LaHfO2(AsO4) (P-1) by PET-MAD, harmonic, at constant volume, on a structure that the potential relaxed and DFT didn't => harmonic vibrational heat capacity at T = 298 K using a machine-learning force field (MLFF) 169.2 J/(mol K)
CsW2(NO2)F14 (P-1) by a learned potential, harmonic, at constant volume, without any electrons' part, on a structure that the potential relaxed and DFT didn't => harmonic vibrational heat capacity at T = 298 K using a machine-learning force field (MLFF) 384 J/(mol K)
CuIr2O5 (copper iridium oxide) (Pc) by PET-OMat, harmonic, at constant volume, on a structure that the potential relaxed and DFT didn't => harmonic vibrational heat capacity at T = 298 K using a machine-learning force field (MLFF) 148.0 J/(mol K)
CdBeAuInTe4 (I-4) by a learned potential, harmonic, at constant volume, on a structure that the potential relaxed and DFT didn't => harmonic vibrational heat capacity at T = 298 K using a machine-learning force field (MLFF) 187.2 J/(mol K)
CuSc3O6 (Imma) by PET-MAD, harmonic, at constant volume, on a structure that the potential relaxed and DFT didn't => harmonic vibrational heat capacity at T = 298 K using a machine-learning force field (MLFF) 189 J/(mol K)
Fe3CrV4O16 (iron chromium vanadium oxide) (P2/m) by a learned potential, harmonic, at constant volume, without any electrons' part, on a structure that the potential relaxed and DFT didn't => harmonic vibrational heat capacity at T = 298 K using a machine-learning force field (MLFF) 432 J/(mol K)
Ru2AgP3 (ruthenium silver phosphide) (Pm) by PET-MAD, harmonic, at constant volume, on a structure that the potential relaxed and DFT didn't => harmonic vibrational heat capacity at T = 298 K using a machine-learning force field (MLFF) 132.0 J/(mol K)
Bi2SnTe5 (bismuth tin telluride) (P-3m1) by PET-MAD, harmonic, at constant volume, on a structure that the potential relaxed and DFT didn't => harmonic vibrational heat capacity at T = 298 K using a machine-learning force field (MLFF) 196.8 J/(mol K)